Simulation summary

Compound & Space group & Functional & Remark & Total spin moment per formula unit [μB] \\
\hline
LiRhH3 & No. 194 & DFT (r2SCAN) & - & 0.00 \\
MgScHfN3 & C2/m & DFT (r2SCAN) & - & 0.00 \\
Cd6MnTe7 & No. 160 & DFT (r2SCAN) & another spin order may be lower & 5.00 \\
Cd6PdO8 & Fm-3m & hybrid DFT (HSE06) & - & 0.00 \\
Mn3S2Se & P63mc & DFT (LDA) & another spin order may be lower & 14.68 \\
orthorhombic InS & Pnnm & r2SCAN+rVV10 & - & 0.00 \\
CuAu3Te4 & No. 12 & r2SCAN+rVV10 & - & 0.00 \\
Co2NiCu2 & No. 71 & DFT-PBEsol & another spin order may be lower & 3.39 \\
LiCu3AlSbO6 & No. 188 & DFT (r2SCAN) & - & 0.00 \\
YFe3 & No. 166 & DFT (r2SCAN) & - & 6.40 \\
V2Mo2O11 & No. 12 & r2SCAN+rVV10 & - & 0.00 \\
L10 TiGa & - & DFT (r2SCAN) & - & 0.00 \\
Ce4Mn4O11 & No. 6 & r2SCAN+U & the magnetic order is undecided & 4.00 \\
RhCo4 & No. 139 & DFT-PBE & another spin order may be lower & 7.16 \\
RuOF2 & C2/c & DFT (r2SCAN) & - & 0.00 \\
Cs4CdGa12Sb6P4 & No. 8 & DFT (r2SCAN) & - & 0.00 \\
NaGaTe2 & No. 140 & DFT (r2SCAN) & - & 0.00 \\
MgMoCl6 & No. 148 & optB88-vdW & another spin order may be lower & 2.00 \\
Cu3MnSb2 & P4mm & DFT (r2SCAN) & - & 4.13 \\
Mn2Ga5 & No. 127 & DFT (r2SCAN) & - & 4.95 \\
Sc2Co3Si5 & No. 128 & DFT-PBEsol & - & 0.00 \\
Cs15Au16 & No. 25 & DFT (r2SCAN) & - & 0.00 \\
Rh3Ni2Cu & No. 156 & DFT-PBEsol & another spin order may be lower & 2.18 \\
ZnVO3 & No. 63 & hybrid DFT (HSE06) & - & 1.0 \\